Computed values

* GeCr$_2$VSe$_2$S$_4$ (P1, #1): BEEF-vdW (remark: another spin order may be lower) net magnetic moment 7.31 μB per formula unit
* La3Ag4Sn4 (Immm): r2SCAN meta-GGA net magnetic moment 0.00 μB/formula unit
* GaSiAsO5 (P1): r²SCAN+rVV10 total magnetic moment 0.00 μB per formula unit
* Cs$_2$PuSe$_2$Cl$_2$ (I4/mmm, #139): r²SCAN+rVV10 net magnetic moment 4.00 μB/formula unit
* Li$_3$BiN$_2$ (Cm, #8): r2SCAN meta-GGA total magnetic moment per formula unit 0.00 μB
* BeSi2B2 (P63mc): r2SCAN meta-GGA net moment per formula unit 0.00 μB
* RhCo (Fd-3m, #227): DFT (PBE) (remark: another spin order may be lower) magnetic moment 2.22 μB per formula unit
* Mn$_2$SnGe (P6/mmm, #191): r2SCAN meta-GGA total magnetization 4.86 μB per formula unit
* Sr$_3$CoV$_2$O$_9$ (P-3m1, #164): PBE+U (remark: another spin order may be lower) magnetic moment per formula unit 3.0 μB
* Be2ZnHgTe4 (Pc, No. 7): r²SCAN+rVV10 net moment per formula unit 0.00 μB
* Pt$_5$SbTe$_4$ (R3m, #160): r2SCAN meta-GGA total spin moment per formula unit 0.00 μB
* PaVO$_5$ (Pbcm, #57): DFT (PBEsol) magnetic moment 0.00 μB/formula unit
* Ni$_3$Co (P6$_3$/mmc, #194): WC net moment per formula unit 3.64 μB
* CoInNi4 (Pm): r2SCAN meta-GGA (remark: another spin order may be lower) magnetic moment 3.89 μB/formula unit
* KCdP (P-6m2, #187): r2SCAN meta-GGA net magnetic moment 0.00 μB per formula unit
* YFeB2 (Pnma): r2SCAN meta-GGA magnetic moment 0.00 μB/formula unit
* NaCu$_9$ (P-3, #147): r²SCAN+rVV10 M$_{tot}$ per f.u. 0.00 μ_B
* Zr$_3$Co$_2$Au (P4/mmm, #123): DFT (PBEsol) magnetic moment 0.00 μB/formula unit
* CsRb2EuBi4 (Cmcm): PBE+U (remark: another spin order may be lower) magnetic moment per formula unit 7.4 μB
* CsMgSb (P4/nmm, #129): r2SCAN meta-GGA magnetic moment 0.00 μB/formula unit
* Sc3O4 (Cmcm): r2SCAN meta-GGA total spin moment per formula unit 0.00 μB
* CuF (P3121): r²SCAN+U total magnetic moment 0.00 μB/formula unit
* wollastonite (CaSiO$_3$) (P-1, #2): r2SCAN meta-GGA total magnetic moment per formula unit 0.00 μB
* potassium blue bronze (K$_3$Mo$_{10}$O$_{30}$): B3LYP total magnetic moment 0.00 μB/formula unit
* Ba$_3$NiS$_4$ (R-3c, #167): SCAN+rVV10 (remark: another spin order may be lower) total magnetic moment per formula unit 2.0 μB
* Sn$_2$SeBr$_2$ (R-3m, #166): optB86b-vdW magnetic moment per formula unit 0.00 μB
* AgFeF$_5$ (C2/c, #15): r²SCAN+U magnetic moment per formula unit 0.00 μB
* TiCoSn (F-43m, #216): revPBE net moment 0.9 μB/formula unit
* AgF32K15N16O16 (Cm, no. 8): r²SCANh total spin moment 0.00 μB/formula unit
* Fe2BiTiO6 (C2/m, No. 12): r2SCAN meta-GGA (remark: not the ground state) magnetic moment 5.27 μB/formula unit
* Ti$_4$InB$_4$C (R3m, #160): r2SCAN meta-GGA magnetic moment 0.00 μB/formula unit
* Ba$_2$Ni$_2$I (R-3m, #166): r2SCAN meta-GGA (remark: the magnetic order is undecided) total spin moment 0.58 μB/formula unit